compound	space group	functional	remark	result
tetrataenite (FeNi)	-	WC	-	magnetic moment 3.14 μB/formula unit
Ti3GaC	Pm-3m	PBEsol	-	magnetic moment 0.00 μB/formula unit
LuInTeO6	P321	r²SCANh	-	total spin moment 0.00 μB per formula unit
Ca13Al14	C2/m	r²SCAN+rVV10	-	magnetic moment per formula unit 0.00 μB
BaGaSiH	P3m1	HSE06	-	total magnetic moment per formula unit 0.00 μB
CrAuZn2	P4/mmm	PBEsol	not the ground state	net moment 3.35 μB/formula unit
CaCd2V2O7	Cmc21	PBE+U	-	magnetic moment per formula unit 0.00 μB
MgZrSe3	Imma	r²SCAN+rVV10	-	total magnetic moment per formula unit 0.00 μB
Eu2Ca4Sn5Pb3	C2	PBEsol	another spin order may be lower	magnetic moment 13.83 μB/formula unit
Co4Ni2Pt3Cu	Cm	PBEsol	another spin order may be lower	total spin moment 9.34 μB/formula unit
ThCr2Si2-type LaCo2Si2	-	PBE	-	net moment 0.00 μB/formula unit
AuMnF4	I4/mcm	PBE+U	another spin order may be lower	net magnetic moment 4.00 μB/formula unit
InGa2S3	Pnnm	r²SCAN+rVV10	-	total spin moment per formula unit 0.00 μB
Rb2SbH	I4mm	r²SCAN+rVV10	-	magnetic moment per formula unit 0.00 μB
Sr2RuFeO6	P4/mmm	rVV10	other calculations of this phase find no net moment	magnetic moment 4.20 μB per formula unit
FeGe2	Fmmm	PBEsol	-	M_tot per f.u. 0.00 μ_B